DFT results

- monoclinic Mo2ReS8V (No. 8), substitutional Sb impurity at the S site (Sb_S) (site 6 of 8), 1 in 16: HISS DOS within ~0.4 eV of EF 0.157 states/eV per atom